Crystal & Symmetry & Functional & Remark & Result \\
\hline
Ru$_7$Nb$_3$O$_{20}$ & P2$_1$/m & r2SCAN & - & volume of the unit cell 656.4 Å³; number of atoms in the cell 60 \\
bcc columbium & - & PBEsol & - & volume of the unit cell 34.84 Å³; number of atoms in the cell 2 \\
Li$_2$Cr$_2$B$_4$O$_9$(OH)$_3$ & Pc & r2SCAN+U & - & volume of the unit cell (Z = 2) 338.1 Å³ \\
ThRhAl & P-62m & r2SCAN & - & volume of the unit cell 184.9 Å³; number of formula units Z 3; volume per atom 20.54 Å³ \\
CaPtWO$_6$ & P312 & r2SCAN & - & volume of the unit cell (Z = 1) 116.9 Å³ \\
Mo$_2$S$_2$SeTe & C2/m & r2SCAN+D3(BJ) & - & volume of the unit cell 495.8 Å³; number of formula units Z 4 \\
B$_3$N$_2$P & C222 & PBEsol & - & volume of the unit cell (24 atoms) 184.0 Å³ \\
WB$_3$ (tungsten triboride) & P-3m1 & r2SCAN & - & volume of the unit cell 69.92 Å³; number of formula units Z 2 \\
monazite-type strontium chromate(VI) & - & r2SCAN & - & volume of the unit cell 343.7 Å³; number of formula units Z 4 \\
BaSr$_2$Hg$_3$ & P-3m1 & LDA & - & volume of the unit cell 179.9 Å³; number of formula units Z 1 \\
Cs$_4$IrS$_4$ & C2/m & PET-OMat-S+D3(BJ) (machine-learned potential) & not the ground state & volume of the unit cell (18 atoms) 627.6 Å³ \\
K2NiF4-type Rb2MgF4 & I4/mmm & r2SCAN+D3(BJ) & - & volume of the unit cell 222.9 Å³; number of atoms in the cell 14 \\
Ga$_3$Te$_2$S & C2/m & r2SCAN+D3(BJ) & - & volume of the unit cell (Z = 4) 676.3 Å³ \\
Sc$_5$In$_2$Al & I4/mmm & r2SCAN+D3(BJ)-ATM & - & volume of the unit cell (Z = 2) 349.2 Å³ \\
NdBr3 & R-3 & r2SCAN+rVV10 & - & volume of the unit cell (hexagonal axes, Z = 6) 897.6 Å³; volume per atom 37.40 Å³ \\
V$_8$Ge & I4/mmm & PBEsol & - & volume of the unit cell (18 atoms) 235.6 Å³ \\